Simulation summary

At the PET-OMat-S+D3(BJ) (machine-learned potential) level, K2ThCu2S4 (space group C2/m) shows a lowest optical phonon at the zone centre (negative if imaginary) of 74.77 cm⁻¹. At the N12 level, IrPtAl<sub>2</sub> intermetallic (space group Cmmm) shows a lowest optical phonon at the zone centre (negative if imaginary) of 16.39 cm⁻¹.